{"formula": "Mg4Nb2O9", "sg": "P-3c1, no. 165", "xc": "a calculation of effective masses (r2SCAN on HSE06's structure, without spin-orbit coupling)", "splitting between the top two valence bands at the VBM [eV]": 0.00}